DFT results

Compound, Space group, Theory, Result, experiment
LaRhSbO6, P312, DFT (r2SCAN), ρ_calc 6.14 g/cm3; formation energy ΔE_cp relative to the most competing phases 41 meV/atom; energy of cohesion 5.22 eV/atom, -
KPt6PbB2, P6/mmm, DFT (r2SCAN), ρ_calc 15.18 g/cm3; formation energy ΔE_cp relative to the most competing phases 24 meV/atom; energy of cohesion 5.32 eV/atom; N(E_F) 0.22 per eV per atom, -
SrSc5Ru4, P4/nmm, DFT (r2SCAN), ρ_calc 5.27 g/cm3; energy of cohesion 5.17 eV/atom; N(E_F) 0.68 per eV per atom, -
SrPdF4, I4/mcm, DFT (PBE), ρ_calc 4.74 g/cm3; formation energy ΔE_cp relative to the most competing phases -25 meV/atom; energy of cohesion 4.24 eV/atom, "density 5 g/cm³ (KBrF4 type, X-ray)"
KNaTeS2, Cmc21, r2SCAN+rVV10, ρ_calc 3.20 g/cm3; formation energy ΔE_cp relative to the most competing phases 49 meV/atom; energy of cohesion 3.03 eV/atom, -
KYZrS4, P21/m, r2SCAN+rVV10, ρ_calc 2.99 g/cm3; formation energy ΔE_cp relative to the most competing phases 1 meV/atom; energy of cohesion 5.39 eV/atom, -
Be4GaAsTe4, Imm2, r2SCAN+rVV10, ρ_calc 5.12 g/cm3; energy of cohesion 3.61 eV/atom, -
BaCdAsI, P-3m1, r2SCAN+rVV10, ρ_calc 5.37 g/cm3; formation energy ΔE_cp relative to the most competing phases 72 meV/atom; energy of cohesion 3.23 eV/atom, -
ThUSe2, P4/mmm, DFT (r2SCAN), ρ_calc 10.05 g/cm3; formation energy ΔE_cp relative to the most competing phases 0 meV/atom; energy of cohesion 5.70 eV/atom; N(E_F) 0.77 per eV per atom, -
Ba2CoRuO6, R3m, DFT (r2SCAN), ρ_calc 6.56 g/cm3; formation energy ΔE_cp relative to the most competing phases 51 meV/atom; energy of cohesion 5.26 eV/atom, -
NaPdGa, Pnma, DFT (r2SCAN), ρ_calc 5.89 g/cm3; energy of cohesion 3.10 eV/atom; N(E_F) 0.333 per eV per atom, -
ScRhH3, Cmcm, DFT (PBEsol), ρ_calc 5.92 g/cm3; N(E_F) 0.15 per eV per atom, -
Cs6PtS2, Pnma, r2SCAN+rVV10, ρ_calc 5.05 g/cm3; formation energy ΔE_cp relative to the most competing phases 0 meV/atom; energy of cohesion 2.77 eV/atom, -
LiFeAl2, Fm-3m, DFT (r2SCAN), ρ_calc 3.65 g/cm3; formation energy ΔE_cp relative to the most competing phases 57 meV/atom; energy of cohesion 3.52 eV/atom; N(E_F) 0.39 per eV per atom, -
TiWC2, P63/mmc, DFT (r2SCAN), ρ_calc 10.50 g/cm3; energy of cohesion 7.57 eV/atom; N(E_F) 0.09 per eV per atom, -
Be3MnO5, P31m, r2SCAN+U, ρ_calc 3.83 g/cm3; formation energy ΔE_cp relative to the most competing phases 61 meV/atom, -
YbTe, F-43m, DFT (PBE), ρ_calc 5.62 g/cm3; energy of cohesion 3.29 eV/atom, -
Ca3La2N3, I4/mmm, hybrid DFT (HSE06), ρ_calc 4.07 g/cm3, -
SrB2O4, R-3, r2SCAN+rVV10, ρ_calc 3.07 g/cm3; formation energy ΔE_cp relative to the most competing phases 82 meV/atom; energy of cohesion 6.60 eV/atom, -
Sc3AlN, Pm-3m, DFT (r2SCAN), ρ_calc 3.42 g/cm3; formation energy ΔE_cp relative to the most competing phases -81 meV/atom; energy of cohesion 5.29 eV/atom; N(E_F) 0.48 per eV per atom, -
Li7Sc3Zr3S13, P3m1, DFT (r2SCAN), ρ_calc 3.05 g/cm3; formation energy ΔE_cp relative to the most competing phases 49 meV/atom; energy of cohesion 4.85 eV/atom; N(E_F) 0.21 per eV per atom, -
RbNaSiO3, Aea2, DFT (r2SCAN), ρ_calc 3.07 g/cm3; formation energy ΔE_cp relative to the most competing phases 45 meV/atom; energy of cohesion 4.98 eV/atom, -
BaZnSnAs2, P-3m1, DFT (r2SCAN), ρ_calc 5.59 g/cm3; formation energy ΔE_cp relative to the most competing phases 45 meV/atom; energy of cohesion 3.20 eV/atom, -
Zn3SiO5, R3m, DFT (r2SCAN), ρ_calc 4.46 g/cm3; formation energy ΔE_cp relative to the most competing phases 152 meV/atom; energy of cohesion 4.56 eV/atom, -
CuGeI3, P-3m1, r2SCAN+rVV10, ρ_calc 5.42 g/cm3; energy of cohesion 2.77 eV/atom, -
SmRuAsO, P4/nmm, DFT (r2SCAN), ρ_calc 8.34 g/cm3; formation energy ΔE_cp relative to the most competing phases -87 meV/atom; N(E_F) 0.24 per eV per atom, -
Zn3AlSbTe3, R3m, r2SCAN+rVV10, ρ_calc 5.30 g/cm3; formation energy ΔE_cp relative to the most competing phases 32 meV/atom; energy of cohesion 2.82 eV/atom, -
Sc4Ge3, I-43d, DFT (r2SCAN), ρ_calc 4.69 g/cm3; formation energy ΔE_cp relative to the most competing phases -3 meV/atom; energy of cohesion 4.89 eV/atom; N(E_F) 0.11 per eV per atom, -
KF·2H2O, P4mm, r2SCAN+rVV10, ρ_calc 2.01 g/cm3; formation energy ΔE_cp relative to the most competing phases 26 meV/atom; energy of cohesion 3.63 eV/atom, "KF(H2O)2 (orthorhombic, Pmc21): density 1.671 g/cm³"
WZrTi2N2, Amm2, DFT (r2SCAN), ρ_calc 8.451 g/cm3; average nearest-neighbor distance 2.071 Å; a-axis length 3.088 Å; cell parameter along the b axis 6.943 Å; cell length c 7.309 Å; average of the 3 shortest interatomic distances from the W site 2.103 Å, -
CaBC7, P-6m2, DFT (PBEsol), ρ_calc 2.31 g/cm3; N(E_F) 0.17 per eV per atom, -
Sr3PbMn4O12, Im-3m, r2SCAN+U, ρ_calc 6.63 g/cm3; formation energy ΔE_cp relative to the most competing phases 68 meV/atom, -